DFT results

Q: What does r2SCAN+U+rVV10 give for rhombohedral AlH3O3 [R3c]?
A: The magnetic moment per formula unit is 0.00 μB.

Q: What does r2SCAN give for tetragonal MoSb2TiZr2 [P-4m2]?
A: The magnetic moment per formula unit is 0.00 μB.